* Nb₅TaSi₂ [P-4m2]: AM05 density of states within about 0.4 eV of the Fermi level 1.041 states/eV per atom, energy of mixing from Nb3Si and Ta3Si in the Pm-3n structure 0.101 meV/atom